Computed values

When a Mg–Al defect pair (Mg_{Ga}–Al_{Ga}) in monoclinic Ga2O3 is calculated with HSE, the spin magnetic moment in the +1 charge state is 2 μB, the spin magnetic moment in the 0 charge state is 1 μB and the spin magnetic moment in the -1 charge state is 0 μB.
We ran HSE on a Nb–Ge defect pair (Nb_{Zr}–Ge_{Zr}) in baddeleyite (ZrO2) and found that its spin magnetic moment in the +2 charge state is 1 μB, its spin magnetic moment in the +1 charge state is 0 μB, its spin magnetic moment in the -1 charge state is 0 μB, its spin magnetic moment in the -2 charge state is 1 μB and its spin magnetic moment in the -3 charge state is 2 μB.
When a vacancy–S defect pair (V_{O}–S_{O}) in monoclinic HfO2 (P21/c, No. 14) is calculated with HSE (remark: a level of S_O–v_O may be missing), the spin magnetic moment in the +4 charge state is 0 μB, the spin magnetic moment in the +2 charge state is 0 μB, the spin magnetic moment in the +1 charge state is 1 μB, the spin magnetic moment in the 0 charge state is 0 μB and the spin magnetic moment in the -2 charge state is 0 μB.
We ran HSE on a vacancy–P defect pair (V_{Si}–P_{C}) in 4H-SiC (remark: P_C–v_Si(0) can rearrange into a lower defect; P_C–v_Si can rearrange into a lower defect; another spin is within 0.1 eV) and found that its spin magnetic moment in the 0 charge state is 1 μB.